Formula  Symmetry  Theory  Spin polarisation of the current, negative for the minority spin [%]  Lowest plasma frequency of any direction [eV]  Highest plasma frequency of any direction [eV]  Resistivity times mean free path [10⁻¹⁶ Ω m²]  Resistivity times mean free path, along the best axis [10⁻¹⁶ Ω m²]  Resistivity times mean free path, along the worst axis [10⁻¹⁶ Ω m²]
TaZn3  Pm-3m  r²SCAN  0.00  4.87  4.87  15.0  15.0  15.0
SrPdPb  Pnma  r²SCAN  0.00  2.75  3.42  24.8  21.4  33.6
NaBiInF6  F-43m  r²SCAN  0.00  2.49  2.49  33.1  33.1  33.1
Mn5Co6Ge  Immm  r²SCAN  100  2.50  2.88  18.8  17.5  21.4